Calculated properties

## FrHS2O7 (P-1, #2)
DFT-HSE06 results
calculated least direct gap: 7.24 eV
calculated band gap with spin-orbit coupling: 7.22 eV
calculated least direct gap with spin-orbit coupling: 7.22 eV

## SrTiO3(100) with a perovskite CaSnO3(010) overlayer
r2SCAN+rVV10 results
work of separation: 2.99 J/m²
shortest distance across: 1.93 Å
interface dipole: -1.87 eV

## La6FeAs2 (P-62m)
r2SCAN+rVV10 results
electrons per atom (filled shells, As 4s): 1.5
band centre from the Fermi level (filled shells, As 4s): -10.76 eV
electrons per atom (filled shells, As 4p): 3.7
band centre from the Fermi level (filled shells, As 4p): -2.93 eV

## RbTaP2O8 (C2/m, #12)
r2SCAN shifted to the HSE06 gap results
refractive index at long wavelengths: 1.67
electronic permittivity: 2.78
refractive index at 589 nm: 1.69
birefringence at long wavelengths: 0.023
birefringence at 589 nm: 0.026
Abbe number: 37